{"formula": "C4F6", "sg": "R-3m", "case": "+2% biaxial strain in the (0001) plane", "xc": "HSE06+D3", "theoretical smallest direct gap [eV]": 7.741, "energy relative to the unstrained cell [meV/atom]": -0.566, "mean in-plane stress, positive in tension [GPa]": 0.322}
{"formula": "NpAgI6", "sg": "#12", "xc": "r2SCAN+rVV10", "mean Bader charge (Ag) [e]": 0.44, "mean Bader charge (Np) [e]": 1.88, "mean Bader charge (I) [e]": -0.39}
{"formula": "beta-tricadmium tellurate", "xc": "r2SCAN", "nearest neighbours (Te–O) [Å]": 1.94, "nearest neighbours (Cd–O) [Å]": 2.25}
{"formula": "ZnMnGeO4", "sg": "Pnma", "xc": "r2SCAN with spin–orbit coupling", "magnetic anisotropy constant [MJ/m³]": 0.033, "magnetic anisotropy energy [meV per magnetic atom]": 0.017}
{"formula": "GeSi2", "sg": "#164", "case": "(0001)-plane biaxial strain: +1.5%", "xc": "r2SCAN", "strain normal to the (0001) plane [%]": -0.520}
{"formula": "MgNiZn", "sg": "I4mm", "xc": "r2SCAN", "unscreened plasma energy of free electrons [eV]": 6.02, "least unscreened plasma energy over polarisations [eV]": 5.63, "lowest plasmon [eV]": 12.72, "plasmonic quality −ε1/ε2 at 633 nm": 0.04, "sunlight absorbed by an opaque piece [%]": 37, "daylight through a 10 nm film [%]": 31}
{"formula": "Cd2TaTi", "sg": "#123", "xc": "r2SCAN", "volume [Å³/atom]": 19}
{"formula": "Fm-3m NiSi2(110) on Fm-3m VN(100)", "xc": "r2SCAN+rVV10", "work of separation [J/m²]": 1.27, "shortest distance across [Å]": 1.80, "contact potential [eV]": 0.92}
{"formula": "GaNi9Sb2", "sg": "#123", "xc": "r2SCAN", "width of hyperbolic range [eV]": 0.00, "mean interband ε2 from 800 to 2500 nm": 54}
{"formula": "AgNi2Y2", "sg": "#65", "xc": "r2SCAN", "unscreened plasma energy of free electrons [eV]": 4.29, "least unscreened plasma energy over polarisations [eV]": 3.93, "lowest plasmon [eV]": 11.94, "plasmonic quality −ε1/ε2 at 633 nm": 0.25, "sunlight absorbed by an opaque piece [%]": 39, "daylight through a 10 nm film [%]": 28}
{"formula": "film of orthorhombic SrNbO3(010) on cubic LaCd(100)", "xc": "r2SCAN+rVV10", "work of separation [J/m²]": 2.89, "shortest distance across [Å]": 2.66, "contact potential [eV]": -1.07}
{"formula": "Ni5ZrSc4", "sg": "#123", "xc": "r2SCAN", "mean Bader charge (Sc) [e]": 1.49, "mean Bader charge (Zr) [e]": 1.43, "mean Bader charge (Ni) [e]": -1.48}